{"compound": "AlInN2", "space_group": "P3m1", "method": "GGA-PBEsol", "volume of the conventional unit cell [Å³]": 51.61, "number of formula units Z": 1}
{"compound": "filled beta-Mn-type Mo3NPt2", "method": "MACE-MPA-0 (machine-learned potential)", "cell volume [Å³]": 327.3, "number of atoms in the cell": 24}
{"compound": "gamma-NOTa", "method": "AM05", "unit-cell volume (24 atoms) [Å³]": 321.5, "volume per atom [Å³]": 13.40}
{"compound": "Ba3O12Sc2SrTa2", "space_group": "Pn-3m", "method": "HSEsol", "unit cell volume [Å³]": 536.0, "number of formula units Z": 2}
{"compound": "hcp cobalt", "space_group": "P63/mmc", "method": "CHGNet 0.3.0 (machine-learned potential)", "unit cell volume (2 atoms) [Å³]": 21.79}
{"compound": "Ba2ZrTiO6", "space_group": "Fm-3m", "method": "MACE-MPA-0+D3(BJ) (machine-learned potential)", "cell volume [Å³]": 558.3, "number of atoms in the cell": 40}
{"compound": "Ga2AlAs3", "space_group": "P3m1", "method": "HSEsol", "volume of the conventional unit cell [Å³]": 134.3, "number of formula units Z": 1}
{"compound": "LuInI6", "space_group": "C2", "method": "PBEsol+D3", "unit cell volume [Å³]": 610.2, "number of formula units Z": 2}